Computed values

## trigonal AsPSrZn2 (space group P3m1)
r2SCAN results
ρ_calc: 5.03 g/cm3
decomposition energy ΔEd (compound minus competing phases): 5 meV/atom
cohesive energy of the solid: 3.02 eV/atom

## tetragonal Ba-Mg-Ga-Al compound BaMgGa2Al (space group I-4m2)
LDA results
ΔHf: -0.40 eV/atom

## tetragonal Ca-Cu-Al compound CaCu4Al8 (space group I4/mmm)
r2SCAN results
λep: 0.19
relative contribution of the three lowest phonon branches to λ: 15 %
superconducting transition temperature: 0.00 K
anisotropic superconducting transition temperature: 0.00 K
phonon-enhanced Sommerfeld coefficient: 7.5 mJ/(K² mol of formula units)
DOS at EF summed over both spin channels: 0.20 per eV per atom

## Hf3PN6 (space group Cmc21), holes
r2SCAN+SOC results
remark: The undoped crystal's own electrons and holes change the coefficient by 10 μV/K or more up to 10²¹ per cm³ at 300 K, up to 10²¹ at 600 K and up to 10²¹ at 900 K, and the second set's often at heavier doping and lower temperature too. Those values, of which some even have their sign reversed, hang on the overlap, and on giving electrons and holes the same relaxation time. r2SCAN can close a real gap. HSE06 gives these bands no gap
300 K Seebeck coefficient when doped to 1e+18 carriers per cubic centimeter: -1 uV/K
300 K Seebeck coefficient when doped to 1e+19 carriers per cubic centimeter: -1 uV/K
300 K Seebeck coefficient when doped to 1e+20 carriers per cubic centimeter: -1 uV/K
300 K Seebeck coefficient when doped to 1e+21 carriers per cubic centimeter: -2 uV/K

## AgIn5 (space group I4/mcm), at 1 GPa
r2SCAN results
unit-cell parameter a: 7.132 angstrom
unit-cell edge length c: 11.51 angstrom
ρ_calc: 7.735 g/cm3
mean NN distance: 2.962 angstrom
shortest Ag–neighbor distance in the first coordination shell: 2.878 angstrom
longest Ag bond length in the first coordination shell: 3.004 angstrom

## AgGaSe2 (space group P-4m2), at 300 K
r2SCAN+rVV10 results
100 × F_cubic/F_harmonic at classical thermal displacements: 22
four-phonon percentage of the total scattering rate of heat-carrying phonons: 31
percentage of κ_lat carried by phonon coherences: 9

## monoclinic La-Ag-Al compound La2AgAl2 (space group C2/m)
r2SCAN results
number of electrons in occupied 3p states per Al atom: 2.3
EF-referenced center of mass of the occupied Al 3p partial DOS: -1.65 eV

## NbRu3 (space group Pm-3m), on the lattice of NbNi3
MS1 results
density of electronic states g(E) within roughly 0.2 eV on either side of the Fermi level: 0.813 states/eV per atom
average Fermi velocity: 6.419 10⁵ m/s

## orthorhombic BO3Sc (space group Cmcm)
r2SCAN results
ρ_calc: 3.63 g/cm3
decomposition energy ΔEd (compound minus competing phases): 28 meV/atom
cohesive energy of the solid: 6.99 eV/atom
measured: BO3Sc (calcite type, R-3c): density 3.45 g/cm³

## tetragonal BaRhSnGe (barium rhodium tin germanide) (space group P4/nmm)
r2SCAN results
interband imaginary permittivity ε″ at 0.5 eV: 14
interband imaginary permittivity ε″ at 0.75 eV: 16
interband imaginary permittivity ε″ at 1 eV: 18
interband imaginary permittivity ε″ at 1.25 eV: 21
interband imaginary permittivity ε″ at 1.5 eV: 20
interband imaginary permittivity ε″ at 2 eV: 12

## wittichenite BiCu3S3, small hole polaron
r2SCAN results
remark: no self-trapped carrier was found
EST: 0.00 eV

## orthorhombic CaGa4O7 (calcium gallium oxide) (space group Pmn21)
r2SCAN results
stiffness matrix element C44: 7.8 GPa
stiffness matrix element C55: 10.9 GPa
stiffness matrix element C66: 9.0 GPa

## monoclinic Mn-Co-In compound MnCo4In3 (space group C2/m)
HISS results
density of electronic states g(E) within roughly 0.4 eV on either side of the Fermi level: 0.322 states/eV per atom
spin polarisation in the vicinity of the Fermi level: -47.79 %
maximum atom-resolved spin moment: 4.151 μB

## TaW2Mo (space group C2/m), (20-1) surface
r2SCAN results
γ_surf: 3.61 J m-2

## CdZnO2 (space group Pna21), interstitial O
r2SCAN with HSE06 band edges results
no. of unpaired electrons for defect charge +1: 1
no. of unpaired electrons for defect charge 0: 0.00

## monoclinic Co-Ga compound Co3Ga4 (space group C2/m)
r2SCAN results
DOS(EF): 0.24 per eV per atom

## ThCr2Si2-type As2BaRh2
r2SCAN results
temperature coefficient of resistivity at 300 K: 0.35 % per K
electrical resistivity at 77 K: 7.1 μΩ cm
resistivity of a 8 nm nanowire along the most favorable of the three axes at 300 K: 49 μΩ cm
current-weighted electron mean free path at 300 K: 4.1 nm
Drude relaxation time at 300 K: 7.5 fs
electron thermal conductivity ke at 300 K (WF law): 19 W m⁻¹ K⁻¹

## VFeNiIr (space group Pmmm)
r2SCAN results
bulk modulus K: 221 GPa

## Rb2MnFeBr6 (space group C2/m)
r2SCAN+U+rVV10 shifted to the HSE06 gap results
direct absorption edge (α = 1 μm⁻¹): 3.74 eV
calculated absorption onset energy minus bandgap: 0.57 eV
direct absorption edge (α = 10 μm⁻¹): 4.22 eV
589 nm absorption coefficient due to k-conserving transitions: 0.00 per μm
ideal solar cell efficiency for a 0.5 μm thick absorber with direct absorption only: 0.5 %

## monoclinic Br2NbSe2 (space group C2/m)
r2SCAN+rVV10 results
average Bader volume per Nb atom: 13.2 Å^3
average Bader volume per Se atom: 27.0 Å^3
average Bader volume per Br atom: 30.8 Å^3

## trigonal Cs2RhAgH6 (cesium rhodium silver hydride) (space group P-3m1)
r2SCAN results
elastic shear modulus: 9.1 GPa
modulus of elasticity in tension: 24.0 GPa
Poisson's coefficient ν: 0.31
ρ_calc: 4.44 g/cm3
incompressibility K: 18.8 GPa
universal anisotropic index: 9.1

## tetragonal Ba5Bi3Cl (barium bismuth chloride) (space group I4/mcm)
r2SCAN+rVV10 results
mean atomic volume: 42.4 Å³ per atom

## cubic Rb2MgZnF6 (rubidium magnesium zinc fluoride) (space group Fm-3m)
TASK results
calculated electronic band gap: 8.46 eV

## beta-P4Ru (space group P-1), Va_Ru center, site 2i at 0.06 0.63 0.33
HSE06 results
remark: further charges may be stable
(-/2-) CTL above the VBM: 1.11 eV
(-/2-) CTL below the CBM: 0.81 eV

## tetragonal Ti-Rh-Cu-Al compound TiRhCu2Al8 (space group P422)
PBEsol results
lowest zone-center optical phonon frequency (negative if imaginary): 82.36 cm-1
phonon-limited basal-plane resistivity at 300 K: 112.4 μΩ cm
c-axis ρe-ph at 300 K: 52.06 μΩ cm
electron-phonon coupling constant λ: 1.060
mean free path of electrons at 300 K: 2.235 nm

## monoclinic Ge2PSb3Zn2 (space group C2)
PBEsol results
mean atomic volume: 25.7 Å³ per atom

## cubic C4Mg2Na6O16S (space group Fd-3)
HSE06 results
calculated direct band gap: 6.58 eV
bandgap calculated with spin–orbit coupling (SOC): 6.58 eV

## a-Al40O60, Si_O center
HSE06 results
remark: this method missed its lab check; a learned potential made the glass; often inside a band
site-to-site standard deviation of the vertical transition level (-1 → -2) relative to the valence band maximum: 0.56 eV

## Sc2Si4O11 (space group P-1), -1.6% uniaxial strain along [100]
LDA results
remark: doubtful
hole effective mass mh* harmonically averaged over directions: 5.927 m₀

## orthorhombic Sc-Ru-Ag compound Sc8Ru2Ag (space group Imm2)
r2SCAN results
EFG Vzz (Ru): 11.8 ×10²¹ V/m²
ηQ(Ru): 0.48
Ru quadrupolar coupling constant CQ (absolute value): 132 MHz
highest pure quadrupole resonance frequency of ruthenium: 38.0 MHz
EFG Vzz (Ag): -4.85 ×10²¹ V/m²
ηQ(Ag): 0.27

## CuMg30AlO32 (space group P4/mmm)
r2SCAN results
lattice vibrational free energy at 50 K: 74 meV/atom
lattice vibrational free energy at 100 K: 73 meV/atom
lattice vibrational free energy at 200 K: 69 meV/atom
lattice vibrational free energy at 298 K: 58 meV/atom
lattice vibrational free energy at 600 K: -11 meV/atom
lattice vibrational free energy at 1000 K: -156 meV/atom

## monoclinic Ge2Sc6Se3Si (space group C2/m)
r2SCAN results
Re(ε) at 633 nm: 3.5
imaginary part of the relative permittivity at 633 nm: 14